First-principles data

[r2SCAN+rVV10 with HSE06 band edges] CsErCdTe₃ (Cmcm), Mg-for-Er substitution (Mg_Er) (remark: further charges may be stable): non-4f unpaired-electron count for net charge 0 = 1, non-4f unpaired-electron count for net charge -1 = 0.00